r2SCAN+rVV10 with HSE06 band edges predicts that R-3m CaCN2(01-12) on P63mc GaN(11-20) has a VBO (film − the substrate) of 0.22 eV and a CBO (film − the substrate) of 1.87 eV.